| Compound | Space group | Case | Theory | Remark | Result |
|---|---|---|---|---|---|
| Li2CuF4 | P4122 | - | r²SCAN+U | - | energy of formation -2.62 eV per atom |
| hexagonal La3CuGaSe7 | No. 173 | - | r²SCAN+rVV10 | - | nearest neighbours (Cu–Se) 2.35 Å; nearest neighbours (Ga–Se) 2.36 Å; nearest neighbours (La–Se) 3.00 Å |
| Ni2CuAl3 | P-3m1 | - | DFT-PBEsol | - | energy of formation -0.54 eV per atom |
| AuOF | R-3 | interstitial H | r²SCAN with HSE06 band edges | - | transition level above valence band (+1/0) 1.75 eV; transition level below conduction band (+1/0) 1.48 eV |
| trigonal Hf3IrZn2 | No. 164 | - | DFT-r2SCAN | - | unscreened plasma energy of free electrons 3.23 eV; least unscreened plasma energy over polarisations 2.91 eV; lowest plasmon 17.50 eV; plasmonic quality −ε1/ε2 at 633 nm 0.03; sunlight absorbed by an opaque piece 43 %; daylight through a 10 nm film 24 % |
| orthorhombic rhodium(III) oxide hydroxide (RhO(OH)) | No. 31 | - | DFT-r2SCAN | - | energy above hull 0.0 meV/atom; cohesive energy 4.38 eV/atom; density 6.85 g/cm³ |
| tetragonal LaAu2InGa | No. 129 | - | DFT-r2SCAN | - | unscreened plasma energy of free electrons 4.70 eV; least unscreened plasma energy over polarisations 3.38 eV; lowest plasmon 11.08 eV; plasmonic quality −ε1/ε2 at 633 nm 0.33; sunlight absorbed by an opaque piece 39 %; daylight through a 10 nm film 31 % |
| tetragonal Nb3B2 (100)/zircon-type HfSiO4 (100) interface | - | - | r²SCAN+rVV10 | - | shortest distance across 2.20 Å; interface dipole 0.04 eV |
| cubic LaPb3 (110)/tetragonal LaCuOSe (100) interface | - | - | r²SCAN+rVV10 | this method failed a lab check: work of separation | work of separation 0.93 J/m² |
| tetragonal Zr3GeO8 | No. 121 | under biaxial strain of +1% in the (110) plane | HSE06+BSE | - | binding energy of the lowest direct exciton 0.591 eV; energy of the lowest bright exciton 5.463 eV; refractive index at 589 nm with excitons 2.237 |
| monoclinic NaZn(SO4)F | No. 15 | electrons | r²SCAN + spin-orbit coupling | - | highest power factor over relaxation time (300 K) 3.0 ×10¹⁰ W/(m K² s); highest power factor over relaxation time (600 K) 8.3 ×10¹⁰ W/(m K² s); highest power factor over relaxation time (900 K) 15 ×10¹⁰ W/(m K² s) |
| tetragonal SrIr2Al2 | No. 129 | 193Ir Mössbauer spectrum | DFT-r2SCAN | - | mean isomer shift against Ir metal 1.08 mm/s |
| Ti2MoPt | P4/mmm | - | DFT-r2SCAN | - | nearest neighbours (Ti–Mo) 2.72 Å; nearest neighbours (Ti–Pt) 2.72 Å |
| monoclinic Sc3AsTe | No. 11 | - | DFT-r2SCAN | - | elastic constant (C11) 120 GPa; elastic constant (C12) 61.2 GPa; elastic constant (C13) 50.3 GPa; elastic constant (C22) 129 GPa; elastic constant (C23) 45.7 GPa; elastic constant (C33) 112 GPa |
| tetragonal Ni2Pt3Ag | No. 123 | - | DFT-r2SCAN | - | net moment 0.48 μB per atom |
| monoclinic chromium difluoride dioxide (CrO2F2) | No. 14 | electrons | HSE06 + spin-orbit coupling | The electrons are so heavy that they may hop rather than move in bands, which the calculation assumes | Seebeck coefficient at 600 K (doping 1e+18 per cm³) -838 μV/K; Seebeck coefficient at 600 K (doping 1e+19 per cm³) -640 μV/K; Seebeck coefficient at 600 K (doping 1e+20 per cm³) -441 μV/K; Seebeck coefficient at 600 K (doping 1e+21 per cm³) -243 μV/K |